DFT results

formula; symmetry; system; functional; result; experimental value
chromium germanium carbide MAX phase; P6₃/mmc; double counting: fixed, bands: pbesol, kelvin: 600; PBEsol+DMFT at 600 K with a fixed double counting, paramagnetic; "DMFT spectral gap in the paramagnetic state 0.0 eV; DMFT mass enhancement 1.79; γ_DMFT per f.u. 17.4 mJ/(mol K²); maximum single-axis long-lived local moment of the paramagnetic phase from DMFT 0.74 Bohr magnetons; largest equal-time local moment ⟨m_z²⟩^(1/2) from dynamical mean-field theory (DMFT) 2.10 Bohr magnetons"; Cr2GeC (Cr2AlC type, P63/mmc): band gap = 0 eV (a metal, no gap), Sommerfeld coefficient = 25 mJ/(mol K²) (specific heat)
SnPtO4; P2/m; -; DFT-r2SCAN; "lowest optical phonon frequency at Γ (imaginary shown as negative) 65.52 1/cm; average linear thermal expansion coefficient at 300 K 5.662 ppm/°C; Grüneisen parameter at 300 K 1.363; isobaric heat capacity at 300 K 108.78 J/(mol K); entropy at 298.15 K 104.58 J/(mol K)"; -
Rb₄Ce₃PaS₈; R3̄m; -; r²SCAN+rVV10; "distance to the convex hull 23 meV per atom; cohesion energy 5.00 eV atom⁻¹; DOS at E_F 0.50 per eV per atom; unenhanced Sommerfeld coefficient γ 18.7 mJ/(mol K²); theoretical density 4.44 g cm⁻³; ΔH_f (incl. SOC) -2.019 eV atom⁻¹"; -
Sc₂CoInC; P4/mmm; -; DFT-r2SCAN; "distance to the convex hull 83 meV per atom; cohesion energy 5.03 eV atom⁻¹; DOS at E_F 0.48 per eV per atom; unenhanced Sommerfeld coefficient γ 5.70 mJ/(mol K²); theoretical density 5.67 g cm⁻³"; -
Y3GaO6; Cmc21; -; r²SCAN, harmonic, at constant volume; harmonic heat capacity at 298 K by r2SCAN 196 J/(mol K); -
CaCu₃Ga₅; Cmcm; -; DFT-r2SCAN; "distance to the convex hull 89 meV per atom; cohesion energy 3.31 eV atom⁻¹; DOS at E_F 0.28 per eV per atom; unenhanced Sommerfeld coefficient γ 5.85 mJ/(mol K²); theoretical density 6.26 g cm⁻³"; -
TaSiAs; P4/nmm; -; DFT-PBEsol; "lowest optical phonon frequency at Γ (imaginary shown as negative) 93.70 1/cm; average linear thermal expansion coefficient at 300 K 7.045 ppm/°C; basal-plane linear expansion coefficient α_⊥ at 300 K 7.206 ppm/°C; CTE ∥ c at 300 K 6.724 ppm/°C; Grüneisen parameter at 300 K 1.567; isobaric heat capacity at 300 K 67.92 J/(mol K)"; -
LaMnNi₄H₇; F4̄3m; -; DFT-r2SCAN; "distance to the convex hull 123 meV per atom; cohesion energy 3.49 eV atom⁻¹; DOS at E_F 0.19 per eV per atom; unenhanced Sommerfeld coefficient γ 5.7 mJ/(mol K²); theoretical density 6.57 g cm⁻³"; -
Pb₃Nb₂HfO₉; P3̄m1; -; PBEsol+DMFT; Sommerfeld constant 17.13 mJ/(mol K²); -
HfMn₁₂; C2; -; DFT-r2SCAN; "distance to the convex hull 70 meV per atom; cohesion energy 3.44 eV atom⁻¹; DOS at E_F 0.53 per eV per atom; unenhanced Sommerfeld coefficient γ 16.2 mJ/(mol K²); theoretical density 7.25 g cm⁻³; ΔH_f (incl. SOC) 0.026 eV atom⁻¹"; -
rock salt cesium fluoride (CsF); Fm3̄m; -; DFT-PBEsol; "average linear thermal expansion coefficient at 300 K 34.68 ppm/°C; Grüneisen parameter at 300 K 1.774; isobaric heat capacity at 300 K 51.30 J/(mol K); entropy at 298.15 K 92.40 J/(mol K)"; linear thermal expansion coefficient = 31.7 10⁻⁶/K (B1, 303 to 348 K), Grüneisen parameter = 1.49 (NaCl structure, 298 K, thermal expansion data), heat capacity = 51.1 J/(mol K) (298 K), standard entropy = 92.8 J/(mol K) (298 K)
Fe₂F₅·2H₂O; C2/c; -; r²SCAN+U; "isochoric molar heat capacity at 50 K 42 J/(mol K); isochoric molar heat capacity at 100 K 104 J/(mol K); isochoric molar heat capacity at 200 K 183 J/(mol K); isochoric molar heat capacity at 298 K 222 J/(mol K); isochoric molar heat capacity at 600 K 264 J/(mol K); isochoric molar heat capacity at 1000 K 283 J/(mol K)"; -